DFT results

formula	symmetry	method	bulk modulus K [GPa]
La6BiP2S3	C2/m	r2SCAN+rVV10	75
ZrAg2Zn3	P4/mmm	DFT-r2SCAN	107
LaNi2Al9	I4_1/amd	DFT-r2SCAN	103
Sr4Bi2O	P2_1/m	r2SCAN+rVV10	28
Sn3Ge2	Imm2	PET-OMat-S (machine-learned potential)	41
La6Ge2AsTe3	C2/m	r2SCAN+rVV10	61
Ta8Mo	I4/mmm	SevenNet-l3i5 (machine-learned potential)	205
Na3IrH6	Pnma	DFT-r2SCAN	32
Al3P2As	Imm2	DFT-r2SCAN	86
CaHg4	I4/m	r2SCAN+rVV10	47
C8H14O12Sr2	P21/c	r2SCAN+rVV10	41
Nd5O4(TeO3)2Cl3	C2/m	DFT-r2SCAN	59
PdAu4Bi10	R-3m	r2SCAN+rVV10	78
MnAl3PS4	P3m1	r2SCAN+rVV10	60
YPdAs	F-43m	PET-MAD-S 1.6+D3(BJ) (machine-learned potential)	111
Sc4AgGaAl2	R-3m	DFT-r2SCAN	83